* Ag₂BiZnF₈ in P2/m: r²SCAN + spin-orbit coupling magnetic anisotropy energy 0.095 meV per magnetic atom, spin magnetisation 0.07 T
* MgMn₄Pd₅ in Pmmm: r²SCAN + spin-orbit coupling magnetic anisotropy energy 0.044 meV per magnetic atom
* CrAlSi in Fdd2: r²SCAN + spin-orbit coupling magnetic anisotropy energy 0.037 meV per magnetic atom, magnetic anisotropy field 1.3 T, magnetic hardness parameter 1.44, bound on the energy product 19 kJ/m³, spin magnetisation 0.31 T
* HfCo2Pd in P4/mmm: r²SCAN + spin-orbit coupling magnetic anisotropy energy 0.82 meV per magnetic atom, magnetic hardness parameter 6.42, bound on the energy product 29 kJ/m³, spin magnetisation 0.38 T
* ScInVCl₆ in P-31c: r²SCAN + spin-orbit coupling magnetic anisotropy energy -0.012 meV per magnetic atom
* YVPd₆ in P4/mmm: r²SCAN + spin-orbit coupling magnetic anisotropy energy -0.13 meV per magnetic atom